DFT results

Task: estimate the PET-OMat-S (machine-learned potential) result for RhNi6AgAl8 (space group Cmmm) (remark: without LO-TO splitting).
Answer: top zone-centre optical mode 357 1/cm

Task: estimate the r2SCAN result for NbCo2Pd (space group P4/mmm).
Answer: volume-normalised absorption cross-section of a small spherical particle in water over 400–700 nm 6.3 μm²/μm³ and volume-normalised absorption cross-section of a small spherical particle in water over 700–1350 nm 1.6 μm²/μm³

Q: What does r2SCAN give for ZrTiZn6 (space group P-6m2)?
A: The incompressibility is 112 GPa.

Task: estimate the r2SCAN+rVV10 with HSE06 band edges result for P on Se's site in AgAuTeSe3 (space group P21/m) (site 2e at 0.4 0.25 0.35, in the growth that favours it most).
Answer: defect formation energy E^f for a mid-gap Fermi level 1.19 eV

Q: What does r2SCAN shifted to the HSE06 gap give for AgRuO3 (space group R-3c)?
A: The calculated onset–gap separation (E_onset − E_gap) is 0.02 eV, the absorption threshold for vertical transitions at α = 10 μm⁻¹ is 1.73 eV, the direct optical absorption coefficient α at λ = 589 nm is 32 per μm and the theoretical maximum power conversion efficiency of a 0.5 μm thick solar cell from direct absorption is 29.0 %.

Task: estimate the r2SCAN result for 2H-Ge (T = 300 K).
Answer: median free path of the heat carriers 210 nm, median speed of heat-carrying phonons 2.8 km/s and median lifetime of heat-carrying phonons 82 ps

Q: What does r2SCAN give for BaPd5P3 (space group Cmcm)?
A: The electrical resistivity due to phonon scattering at room temperature in the direction of highest conductivity, calculated with r²SCAN is 53.70 micro-ohm cm.

Task: estimate the HSE06 result for a (10-10) slab of alpha-UOF4 (top layer a half-occupied layer of F, then 2 O, from the bulk band edges).
Answer: conduction band minimum below the vacuum level 6.78 eV

Task: estimate the r2SCAN result for CaAg5In (space group I-4m2).
Answer: unsigned quadrupole coupling constant (QCC) of In 65.4 MHz and position of the highest-frequency peak in the indium NQR spectrum 10.9 MHz

Task: estimate the r2SCAN with HSE06 band edges result for the Bi self-interstitial (Bi_{i}) in AgBi4F13 (space group I-4) (in the growth limit that most favours this defect) (remark: further charges may be stable).
Answer: formation energy E_f of the defect with charge -3 for a Fermi level at the top of the valence band 17.62 eV

Task: estimate the PBEsol result for Ag3Al5 (space group P-6m2).
Answer: lowest zone-center optical phonon frequency (negative if imaginary) 34.38 1/cm, phonon-limited basal-plane resistivity at room temperature 9.714 micro-ohm cm, phonon-limited resistivity along the c axis at room temperature 12.39 micro-ohm cm, total EPC strength λ 0.439 and mean free path of electrons at room temperature 11.43 nm

Q: What does r2SCAN+rVV10 give for Ba2CaYTe4 (space group P2/m)?
A: The volume is 35.8 Å^3/atom.

Q: What does r2SCAN+rVV10 give for La4BiSbS2 (space group P2/m)?
A: The imaginary dielectric function ε2 (interband only) at 3 eV is 8.5 and the imaginary dielectric function ε2 (interband only) at 5 eV is 6.9.

Task: estimate the r2SCAN+rVV10 result for a (101) slab of YZrSb (space group I4/mmm) (top layer a half-occupied layer of Y, then Sb).
Answer: electron work function 3.69 eV

Task: estimate the r2SCAN result for the Mössbauer signal from 99Ru nuclei in KRuF6 (space group R-3m).
Answer: ruthenium isomer shift referenced to metallic ruthenium 0.09 mm/s, electric quadrupole interaction parameter eQV_zz for ruthenium -0.05 mm/s, main component Vzz of the EFG tensor at Ru -0.67 ×10²¹ V/m² and ηQ(Ru) 0.00

Task: estimate the r2SCAN result for Ag3SbS4 (space group I-42m).
Answer: main component Vzz of the EFG tensor at Sb 0.32 ×10²¹ V/m², ηQ(Sb) 0.00, unsigned quadrupole coupling constant (QCC) of Sb 4.27 MHz, position of the highest-frequency peak in the antimony NQR spectrum 1.28 MHz, main component Vzz of the EFG tensor at S 17.5 ×10²¹ V/m² and ηQ(S) 0.04